First-principles data

According to r²SCAN, epsilon-FeSi (P213) has a volume of the conventional unit cell of 87.68 Å³, a number of atoms in the cell of 8 and a volume per atom of 10.96 Å³. According to GGA-PBE, FeVSi (Pnma) has a unit-cell volume of 146.0 Å³, a number of atoms in the cell of 12 and a volume per atom of 12.17 Å³. At the r²SCAN level, NbSBr (F-43m) shows a unit cell volume of 1104 Å³ and a number of formula units Z of 16. At the r²SCAN level, Ga2Pt2Ba (Fddd) shows a unit cell volume (Z = 8) of 924.0 Å³. At the r²SCAN level, L-antimony(III) oxyfluoride shows a cell volume V of 202.9 Å³, a number of atoms in the cell of 12 and a volume per atom of 16.91 Å³. According to MACE-MPA-0 (machine-learned potential), AlGaBP3 (Imm2) has a conventional cell volume of 209.9 Å³, a number of formula units Z of 2 and a volume per atom of 17.49 Å³. According to LDA, spinel trinickel tetrasulfide has a volume of the conventional unit cell of 784.0 Å³, a number of formula units Z of 8 and a volume per atom of 14.00 Å³. At the HSE level, Bi4Cu3La3 (I-43d) shows a unit cell volume (Z = 4) of 1019 Å³. At the GGA-PBE level, chalcopyrite CuAlS2 (I-42d) shows a cell volume of 302.0 Å³, a number of atoms in the cell of 16 and a volume per atom of 18.87 Å³. At the PET-OMat-S (machine-learned potential) level, BaCaZnAs2 (Cmc21) shows a volume of the conventional unit cell of 547.1 Å³, a number of formula units Z of 4 and a volume per atom of 27.36 Å³. According to B3LYP, bismuth zinc oxyborate (Pba2) has a unit-cell volume of 606.2 Å³ and a number of formula units Z of 4. According to r²SCAN, PuY6O12 (R-3) has a volume of the unit cell (hexagonal axes, Z = 3) of 796.9 Å³.